Simulation summary

| Formula | Symmetry | System | Method | DOS near EF (about ±0.2 eV) [states/eV per atom] |
|---|---|---|---|---|
| NbHfSTe3 | P3m1 | - | optB88-vdW | 0.708 |
| As2Te5 | C2/m | +1% isotropic strain within the (100) plane | vdW-DF2 | 0.117 |